DFT results

Q: What does r2SCAN+rVV10 give for Y₂In₃UTe₆ (No. 12)?
A: The VB1–VB2 splitting in the spin channel of the VBM is 0.36 eV.

Task: estimate the r2SCAN+U result for CeGa₃(BO₃)₄ (No. 155).
Answer: VB1–VB2 splitting in the spin channel of the VBM 2.33 eV and depth of the opposite-spin valence-band top below the VBM 2.36 eV

Task: estimate the r²SCAN result for PdAuTeO₆ (No. 15).
Answer: VB1–VB2 splitting in the spin channel of the VBM 0.00 eV

Q: What does r2SCAN+rVV10 give for Li₂AgThCl₈ (No. 2)?
A: The VB1–VB2 splitting in the spin channel of the VBM is 0.27 eV.

Task: estimate the r2SCAN+U+rVV10 result for Cs2BaMnBr6 (Fm-3m).
Answer: VB1–VB2 splitting in the spin channel of the VBM 0.00 eV

Task: estimate the r²SCAN result for GeV₄Se₄S₄ (No. 216).
Answer: VB1–VB2 splitting in the spin channel of the VBM 0.00 eV

Task: estimate the r²SCAN result for Ca₂AgIrO₆ (No. 1).
Answer: VB1–VB2 splitting in the spin channel of the VBM 0.10 eV

Q: What does r²SCAN give for Rb₃CuCd₂F₉ (No. 12)?
A: The VB1–VB2 splitting in the spin channel of the VBM is 0.63 eV.

Task: estimate the r2SCAN+U result for NaNi₂(SeO₄)₂(OH)·H₂O (No. 8).
Answer: VB1–VB2 splitting in the spin channel of the VBM 0.07 eV

Q: What does r²SCAN give for NiRhIO6 (P-31c)?
A: The VB1–VB2 splitting in the spin channel of the VBM is 0.01 eV.

Q: What does r²SCAN give for RbSr₂CdF₈ (No. 47)?
A: The VB1–VB2 splitting in the spin channel of the VBM is 0.00 eV.

Task: estimate the r²SCAN result for Mn₂Zr₃S₈ (No. 12).
Answer: VB1–VB2 splitting in the spin channel of the VBM 0.47 eV

Q: What does r2SCAN+rVV10 give for C₁₂H₈Cl₂MnN₄ (No. 14)?
A: The VB1–VB2 splitting in the spin channel of the VBM is 0.00 eV.

Q: What does r²SCAN give for Ag₂Cu₂NpS₄ (No. 12)?
A: The VB1–VB2 splitting in the spin channel of the VBM is 0.26 eV.

Task: estimate the r2SCAN+U+rVV10 result for Na₃Tl₃CoBr₈ (No. 166).
Answer: VB1–VB2 splitting in the spin channel of the VBM 0.28 eV

Q: What does r2SCAN+rVV10 give for C₁₆H₃₀NiO₆ (No. 2)?
A: The VB1–VB2 splitting in the spin channel of the VBM is 0.48 eV and the depth of the opposite-spin valence-band top below the VBM is 0.16 eV.

Q: What does r²SCAN give for PdCrO4 (Cmcm)?
A: The VB1–VB2 splitting in the spin channel of the VBM is 0.01 eV.

Task: estimate the r2SCAN+U+rVV10 result for Rb₂WBr₅Cl (No. 42).
Answer: VB1–VB2 splitting in the spin channel of the VBM 0.00 eV

Task: estimate the r²SCAN result for HgScPuO₆ (No. 163).
Answer: VB1–VB2 splitting in the spin channel of the VBM 0.07 eV

Q: What does r2SCAN+U give for CsLuFeO3 (Cmcm)?
A: The VB1–VB2 splitting in the spin channel of the VBM is 0.35 eV.

Q: What does r2SCAN+U give for LiFe(AsO₄)(CO₃) (No. 1)?
A: The VB1–VB2 splitting in the spin channel of the VBM is 0.11 eV.

Task: estimate the r²SCAN result for AmOF (No. 166).
Answer: VB1–VB2 splitting in the spin channel of the VBM 0.00 eV

Q: What does r²SCAN give for Ag₂Cr₃TaS₈ (No. 166)?
A: The VB1–VB2 splitting in the spin channel of the VBM is 0.20 eV.

Q: What does r2SCAN+U give for Li2Ni2PdO6 (C2/m)?
A: The VB1–VB2 splitting in the spin channel of the VBM is 0.19 eV.